Calculated properties

With r²SCAN, we obtain for Sr8Pd3In4N5 in Immm a DOS at the Fermi level of 0.43 per eV per atom.

With r²SCAN, we obtain for the calcium copper silicide CaCu2Si in P2_1/c an average formation energy E_f for a vacancy set of 1.03 eV.

Calculations on Ti3GeN in Cmcm with PBEsol+DMFT at 600 K with a fixed double counting, paramagnetic yield a band gap of the paramagnetic state from DMFT of 0.0 eV, a DMFT mass enhancement of 1.18, a γ_DMFT per f.u. of 7.2 mJ/(mol K²), a maximum root-mean-square z component of the instantaneous local moment in DMFT of 1.59 μ_B and a largest PM-state long-lived site magnetic moment along one axis calculated with DMFT of 0.11 μ_B.

With r²SCAN, we obtain for the (1 0 0) surface plane of Na2MgPb intermetallic in P4/nmm a surface formation energy of 0.39 J/m2.

Calculations on Heusler ScNi2Sn in Fm-3m with r²SCAN yield an imaginary part of the interband dielectric function at 0.5 eV of 41, an imaginary part of the interband dielectric function at 0.75 eV of 27, an imaginary part of the interband dielectric function at 1 eV of 20, an imaginary part of the interband dielectric function at 1.25 eV of 22, an imaginary part of the interband dielectric function at 1.5 eV of 20 and an imaginary part of the interband dielectric function at 2 eV of 16.

With r2SCAN+rVV10, we obtain for C14H6Dy2K2O18 in P-1 a m_e*[100] of 1.5 m₀.

Calculations on SrCuAlSi2 in I-4m2 with r²SCAN yield a real relative permittivity (n² − k²) at 633 nm of 13 and an imaginary dielectric function ε_2(633 nm) of 17.

Calculations on the tantalum niobium boride TaNb4B6 in Cmmm with r²SCAN yield an average atomic basin volume of tantalum from Bader analysis of 11.5 Å³, an average atomic basin volume of niobium from Bader analysis of 12.9 Å³ and an average atomic basin volume of boron from Bader analysis of 9.2 Å³.

With r²SCAN, we obtain for Sr3La3Ge4 in Amm2 a number of electrons per f.u. not assigned to any atom of 0.27.

With r2SCAN+rVV10, we obtain for the barium zinc titanium selenide BaZnTiSe4 in P4/nbm a Ti–Se nearest-neighbor distance of 2.40 Å, a Zn–Se nearest-neighbor distance of 2.45 Å and a Ba–Se nearest-neighbor distance of 3.40 Å.

With HSE06+SOC, we obtain for electrons in Bi(SeO3)Cl in P212121 a maximum power factor divided by relaxation time at room temperature of 8.7 ×10¹⁰ W/(m K² s) and a maximum power factor divided by relaxation time at 600 K of 15 ×10¹⁰ W/(m K² s).

With r²SCAN, we obtain for BaPtCuGa5 in Imm2 a C44 of 37.0 GPa, a C55 of 33.5 GPa and a C66 of 53.7 GPa.

With r²SCAN, we obtain for TaIrCu intermetallic in Imm2 an imaginary part of the interband dielectric function at 3 eV of 21 and an imaginary part of the interband dielectric function at 5 eV of 15.

With r²SCAN, we obtain for the calcium cobalt nitride CaCoN in P4/mmm an EFG tensor eigenvalue V_zz for Ca of 5.26 ×10²¹ V/m², an EFG asymmetry parameter η at the Ca site of 0.00, an unsigned quadrupole coupling constant (QCC) of Ca of 5.19 MHz, a maximum calcium nuclear quadrupole resonance (NQR) frequency of 1.11 MHz, an EFG tensor eigenvalue V_zz for Co of 0.59 ×10²¹ V/m² and an EFG asymmetry parameter η at the Co site of 0.00.

With r2SCAN+U, we obtain for a randomly mixed alloy of Zn0.125Mg0.875V2O4 in I4_1/a a ⟨d_NN(Zn–O)⟩ of 1.97 Å and a ⟨d_NN(Mg–O)⟩ of 1.97 Å.

With r²SCAN, we obtain for the calcium copper phosphide Ca2CuP in Amm2 a reflectance trough wavelength of 390 nm and a reflectivity at the dip wavelength of 32 %.

With r2SCAN+rVV10, we obtain for Ba3Sr2Au4Zn2 intermetallic in P-3m1 an exfoliation energy of 40.2 meV Å⁻², an energy of exfoliation of 67 meV per atom, a N(E_F) of the monolayer of 0.84 per eV per atom, a Φ_monolayer of 2.83 eV and a layer height h from lowest to highest nucleus of 16.07 Å.

With r²SCAN, we obtain for Ti4FeSb2 in I4/mcm an EFG tensor eigenvalue V_zz for Sb of 5.16 ×10²¹ V/m², an EFG asymmetry parameter η at the Sb site of 0.26, an unsigned quadrupole coupling constant (QCC) of Sb of 67.7 MHz and a maximum antimony nuclear quadrupole resonance (NQR) frequency of 20.0 MHz.

Calculations on the magnesium iron phosphide MgFe4P12 in Im-3 with r²SCAN yield a bare intraband plasma frequency ħω_p of 1.56 eV, a percentage of solar radiation absorbed by an opaque slab of 58 %, a light transmittance τ_v of a 10 nm layer of 30 % and an avg. Im ε_inter for λ from 800 to 2500 nm of 11.

With r2SCAN+rVV10, we obtain for the rubidium dysprosium sulfide RbDyS2 in R-3m (T = 600 K) a median mean free path of heat carriers of 12 nm, a median group velocity of heat-carrying phonons of 2.0 km/s and a median relaxation time τ of the heat carriers of 6.0 ps.

Calculations on the yttrium scandium indium nitride YScIn2N4 in Pmm2 (-3% [001] uniaxial strain, lateral dimensions fixed) with HSE yield a computed minimum direct energy gap of 3.027 eV.

Calculations on Ba6Te5Se in C2/m with r2SCAN+rVV10 and r2SCAN yield a hole–LO-phonon Fröhlich coupling α_h of 2.23, a polaron binding energy E_p (holes) of 41 meV, a hole effective mass including the polaron correction of 1.0 m₀ and a mean LO phonon frequency ω_LO of 18 meV.

Calculations on the zinc aluminum chromium oxide ZnAlCrO4 in Imma with r2SCAN+U yield a shear modulus of elasticity of 96.1 GPa, an E-modulus of 249 GPa, a transverse contraction ratio of 0.30, a density ρ of 5.01 g/cm³, a K of 205 GPa and an A^U of 0.46.

Calculations on Sr4CuAs3O12 in I-42d with r²SCAN yield an average volume per atom of 15.5 Å³/atom.

With r²SCAN, we obtain for Y5Ni2Cu intermetallic in I4/mcm a heat of formation of -0.21 eV atom⁻¹.

Calculations on La3Cu4Ga4 intermetallic in Immm with r²SCAN yield a DOS at the Fermi level of 0.75 per eV per atom.

Calculations on the (1 0 1) surface plane of In2B3Se3 in P-1 with r²SCAN (remark: perhaps lowered by a distortion) yield a surface formation energy of 0.12 J/m2.

With HSE, we obtain for Cd on the Au site (Cd(Au)) in CaPdAuAg intermetallic in I-4m2 (substituted fraction x = 1/8) (remark: doubtful: it includes the strain energy of another functional's geometry) a ΔE_sub of 0.47 eV.

Calculations on Ba2PdCu3 intermetallic in Fmmm with r²SCAN yield an average atomic basin volume of barium from Bader analysis of 27.4 Å³, an average atomic basin volume of palladium from Bader analysis of 28.0 Å³ and an average atomic basin volume of copper from Bader analysis of 21.9 Å³.

With HSE, we obtain for Cs2HAuBr6 in I4/mmm (fixed Cs2HAuI6 cell) a mean NN distance of 2.582 Å and a mean radius of the first coordination shell around the bromine site of 2.199 Å.

Calculations on the (1 1 0) surface plane of lanthanum ruthenium nitride La2RuN3 in Immm with r2SCAN+rVV10 yield a vacuum work function of 3.41 eV.

Calculations on Co2Si-type Sr2Ge (T = 600 K) with r²SCAN yield a cubic force at classical thermal amplitudes (% of harmonic) of 26, a four-phonon percentage of the total scattering rate of heat-carrying phonons of 16 and a percent of lattice heat conduction due to interband phonon tunneling of 34.